Computed values

CaPdAgGe$_2$ (space group I$\bar{4}$m2, No. 119)
functional: r2SCAN
worst-axis ρ$_{0λ}$: 15.2 ×10⁻¹⁶ Ω m²

ZrIrIn$_2$ (space group Cmcm, No. 63)
functional: r2SCAN
worst-axis ρ$_{0λ}$: 66.7 ×10⁻¹⁶ Ω m²

Ba$_2$AgZrTe$_5$ (space group Cmc2$_1$, No. 36)
functional: r²SCAN+rVV10
worst-axis ρ$_{0λ}$: 174 ×10⁻¹⁶ Ω m²

Sc5Rh2Ga5 (space group Immm)
functional: r2SCAN
worst-axis ρ$_{0λ}$: 32.5 ×10⁻¹⁶ Ω m²

La$_4$Bi$_2$PS (space group Imma, No. 74)
functional: r²SCAN+rVV10
worst-axis ρ$_{0λ}$: 37.5 ×10⁻¹⁶ Ω m²

MgAg$_{14}$Sn (space group P4/mmm, No. 123)
functional: r2SCAN
worst-axis ρ$_{0λ}$: 13.0 ×10⁻¹⁶ Ω m²

Sc2TiCo5Si2 (space group P4/mbm)
functional: r2SCAN
worst-axis ρ$_{0λ}$: 49.8 ×10⁻¹⁶ Ω m²
charge-current spin polarization P$_j$: 100 %

Pd$_3$Se$_4$ (space group R$\bar{3}$m, No. 166)
functional: r²SCAN+rVV10
worst-axis ρ$_{0λ}$: 28.9 ×10⁻¹⁶ Ω m²

Pt$_4$AuZn$_5$ (space group P4/mmm, No. 123)
functional: r2SCAN
worst-axis ρ$_{0λ}$: 12.9 ×10⁻¹⁶ Ω m²

Mg6Pd2Pt (space group P-3m1)
functional: r2SCAN
worst-axis ρ$_{0λ}$: 12.3 ×10⁻¹⁶ Ω m²

ScPd$_4$Au (space group Cmmm, No. 65)
functional: r2SCAN
worst-axis ρ$_{0λ}$: 22.1 ×10⁻¹⁶ Ω m²

ZrTa$_2$Ru$_2$ (space group Cmcm, No. 63)
functional: r2SCAN
worst-axis ρ$_{0λ}$: 44.1 ×10⁻¹⁶ Ω m²

Nb4AuAl (space group Cmmm)
functional: r2SCAN
worst-axis ρ$_{0λ}$: 17.3 ×10⁻¹⁶ Ω m²

Y3Zn7Ga4 (space group C2/m)
functional: r2SCAN
worst-axis ρ$_{0λ}$: 38.0 ×10⁻¹⁶ Ω m²

Ag$_4$Au$_2$Bi$_3$ (space group C2/m, No. 12)
functional: r2SCAN
worst-axis ρ$_{0λ}$: 20.5 ×10⁻¹⁶ Ω m²

Sc$_3$HfZn$_4$ (space group P4/mmm, No. 123)
functional: r2SCAN
worst-axis ρ$_{0λ}$: 27.1 ×10⁻¹⁶ Ω m²

Sc$_2$Ni$_3$Si (space group R$\bar{3}$m, No. 166)
functional: r2SCAN
worst-axis ρ$_{0λ}$: 16.2 ×10⁻¹⁶ Ω m²

TaNiSe$_3$ (space group Ama2, No. 40)
functional: r²SCAN+rVV10
worst-axis ρ$_{0λ}$: 91.8 ×10⁻¹⁶ Ω m²

SrNi$_4$Ge$_2$ (space group I4/mcm, No. 140)
functional: r2SCAN
worst-axis ρ$_{0λ}$: 18.0 ×10⁻¹⁶ Ω m²

La$_2$Zn$_4$Al$_3$Si (space group P$\bar{4}$m2, No. 115)
functional: r2SCAN
worst-axis ρ$_{0λ}$: 40.0 ×10⁻¹⁶ Ω m²

PtIrTe$_6$ (space group R$\bar{3}$, No. 148)
functional: r²SCAN+rVV10
worst-axis ρ$_{0λ}$: 36.3 ×10⁻¹⁶ Ω m²

MgTi$_5$Co$_6$ (space group Immm, No. 71)
functional: r2SCAN
worst-axis ρ$_{0λ}$: 30.2 ×10⁻¹⁶ Ω m²
charge-current spin polarization P$_j$: 93 %

Co2Pd6Cu (space group Fmmm)
functional: r2SCAN
worst-axis ρ$_{0λ}$: 13.3 ×10⁻¹⁶ Ω m²
charge-current spin polarization P$_j$: 33 %

Ge3Te4 (space group C2/m)
functional: r²SCAN+rVV10
worst-axis ρ$_{0λ}$: 29.1 ×10⁻¹⁶ Ω m²

Nb$_4$WGe$_3$ (space group I4/mcm, No. 140)
functional: r2SCAN
worst-axis ρ$_{0λ}$: 21.0 ×10⁻¹⁶ Ω m²

Y$_3$Ag$_2$Ga$_4$ (space group C2/m, No. 12)
functional: r2SCAN
worst-axis ρ$_{0λ}$: 32.4 ×10⁻¹⁶ Ω m²

ScZr$_{12}$Al$_3$ (space group P4/mmm, No. 123)
functional: r2SCAN
worst-axis ρ$_{0λ}$: 25.2 ×10⁻¹⁶ Ω m²

Ca$_3$LaRh$_8$ (space group R3m, No. 160)
functional: r2SCAN
worst-axis ρ$_{0λ}$: 11.9 ×10⁻¹⁶ Ω m²

VNi$_{15}$Ge$_4$ (space group P4/mmm, No. 123)
functional: r2SCAN
worst-axis ρ$_{0λ}$: 83.1 ×10⁻¹⁶ Ω m²

Fe$_4$Rh$_3$Ir (space group Pmmm, No. 47)
functional: r2SCAN
worst-axis ρ$_{0λ}$: 13.2 ×10⁻¹⁶ Ω m²
charge-current spin polarization P$_j$: 45 %

Mg$_3$PdAu$_2$Ga$_3$ (space group P$\bar{6}$2m, No. 189)
functional: r2SCAN
worst-axis ρ$_{0λ}$: 13.7 ×10⁻¹⁶ Ω m²

FeCoPt$_2$ (space group I4/mmm, No. 139)
functional: r2SCAN
worst-axis ρ$_{0λ}$: 10.7 ×10⁻¹⁶ Ω m²
charge-current spin polarization P$_j$: 56 %